Q: What does N12 give for Ta on the Hf site (Ta<sub>Hf</sub>) in ordered Hf<sub>0.5</sub>Ti<sub>1.5</sub>Al (P-3m1, #164) (1 of 6 replaced)?
A: The density of states within about 0.4 eV of the Fermi level is 1.017 states/eV per atom.

Q: What does optPBE-vdW give for intermetallic Hf<sub>4</sub>Pd<sub>2</sub>AgAu<sub>5</sub> (I4mm, #107)?
A: The density of states within about 0.4 eV of the Fermi level is 0.362 states/eV per atom and the energy of mixing from Hf2PdAu3 and Hf2PdAg3 in the P4mm structure is -7.135 meV/atom.

Task: estimate the LAK result for WNbHf4N6 (Amm2, #38).
Answer: density of states within about 0.4 eV of the Fermi level 0.296 states/eV per atom

Q: What does DFT-PBEsol give for intermetallic HfIrCoGa (F-43m, #216)?
A: The density of states within about 0.4 eV of the Fermi level is 0.459 states/eV per atom, the spin polarisation near the Fermi level is 23.45 % and the largest spin moment on one atom is 0.911 μB.

Q: What does DFT-PBEsol give for IrSiGe (Pmn21)?
A: The density of states within about 0.4 eV of the Fermi level is 0.375 states/eV per atom, the shear modulus (Hill average) is 76.66 GPa, the Young's modulus (Hill average) is 199.3 GPa, the highest zone-centre vibration of the computed cell is 439.1 cm⁻¹, the energy of mixing from IrGe2 and IrSi2 in the Pnnm structure is -10.51 meV/atom and the Poisson's ratio (Hill average) is 0.300.

Q: What does DFT (LDA) give for W<sub>3</sub>P<sub>2</sub>N (R32, #155)?
A: The density of states within about 0.4 eV of the Fermi level is 0.546 states/eV per atom and the energy of mixing from WN and WP in the P-6m2 structure is 237.1 meV/atom.

Task: estimate the DFT-PBEsol result for a neutral Sc-site vacancy (V<sub>Sc</sub>) in potassium scandium bismuth selenide K<sub>2</sub>Sc<sub>2</sub>Bi<sub>2</sub>Se (I4/mmm, #139) (35-atom simulation cell) (remark: doubtful: the cell, or its vacuum, may be too small for this result).
Answer: density of states within about 0.4 eV of the Fermi level 0.325 states/eV per atom

Q: What does DFT-r2SCAN give for intermetallic Sc<sub>6</sub>CrIr<sub>5</sub> (Immm, #71) (P = 3 GPa)?
A: The density of states within about 0.4 eV of the Fermi level is 0.310 states/eV per atom, the spin polarisation near the Fermi level is 16.49 % and the largest spin moment on one atom is 3.568 μB.

Q: What does HSE03 give for Pb on the In site (Pb<sub>In</sub>) (8-fold site) in ordered In<sub>0.5</sub>Al<sub>0.5</sub>As (Amm2, #38) (1 of 12 replaced)?
A: The density of states within about 0.4 eV of the Fermi level is 0.274 states/eV per atom.

Task: estimate the DFT-r2SCAN result for Zn on the Al site (Zn<sub>Al</sub>) in GaAlNAs (Pmn2<sub>1</sub>, #31) (1 of 8 replaced).
Answer: density of states within about 0.4 eV of the Fermi level 0.056 states/eV per atom

Q: What does LAK give for ordered Si<sub>0.5</sub>Sn<sub>0.375</sub>Ge<sub>0.125</sub> (P-43m, #215)?
A: The density of states within about 0.4 eV of the Fermi level is 0.013 states/eV per atom.

Q: What does DFT-HSE06 give for LaTiO3 (P-1)?
A: The density of states within about 0.4 eV of the Fermi level is 0.106 states/eV per atom.

Task: estimate the HISS result for NbCo2 (P63/mmc) (-0.5% uniaxial strain along [0001]).
Answer: density of states within about 0.4 eV of the Fermi level 0.374 states/eV per atom, spin polarisation near the Fermi level 10.82 % and largest spin moment on one atom 2.102 μB

Q: What does WC give for intermetallic Mg<sub>5</sub>Ir<sub>6</sub>Al (Immm, #71)?
A: The density of states within about 0.4 eV of the Fermi level is 0.707 states/eV per atom.

Task: estimate the DFT-r2SCAN result for V2Ru2CoNiPt2 (Pmmm) (2 + 2 superlattice).
Answer: density of states within about 0.4 eV of the Fermi level 0.829 states/eV per atom

Task: estimate the r2SCAN+SOC result for intermetallic MoIrPt<sub>8</sub> (P4/m, #83).
Answer: density of states within about 0.4 eV of the Fermi level 0.920 states/eV per atom

Q: What does DFT-PBEsol give for Zr substituting for Hf in Ti2HfCN2 (P-3m1) (12.5% Zr)?
A: The density of states within about 0.4 eV of the Fermi level is 0.329 states/eV per atom.

Task: estimate the DFT-PBEsol result for intermetallic RhAuCuZn (F-43m, #216).
Answer: density of states within about 0.4 eV of the Fermi level 0.316 states/eV per atom

Task: estimate the HSE06+D3(BJ) result for C8H24Cl2AgN4O8 (P-1).
Answer: density of states within about 0.4 eV of the Fermi level 0.060 states/eV per atom

Q: What does vdW-DF3-opt2 give for intermetallic CaAu<sub>3</sub>Ga<sub>2</sub> (Cmmm, #65)?
A: The density of states within about 0.4 eV of the Fermi level is 0.357 states/eV per atom.

Task: estimate the DFT-HSE06 result for Zn on the Ge site (Zn<sub>Ge</sub>) in barium magnesium silver germanide BaMgAgGe<sub>2</sub> (I-4m2, #119) (1 of 18 replaced).
Answer: density of states within about 0.4 eV of the Fermi level 0.235 states/eV per atom

Task: estimate the DFT-PBEsol result for Au2NiAg3In2 (C222).
Answer: density of states within about 0.4 eV of the Fermi level 0.403 states/eV per atom, highest zone-centre vibration of the computed cell 184.2 cm⁻¹ and energy of mixing from AuAg2In and AuNi2In in the I-4m2 structure 33.81 meV/atom

Q: What does DFT (LDA) give for V<sub>2</sub>WSiGe<sub>5</sub> (P1, #1)?
A: The density of states within about 0.4 eV of the Fermi level is 0.455 states/eV per atom.

Task: estimate the DFT-r2SCAN result for the palladium nickel germanide PdNiGe (P4/nmm, #129).
Answer: density of states within about 0.4 eV of the Fermi level 0.212 states/eV per atom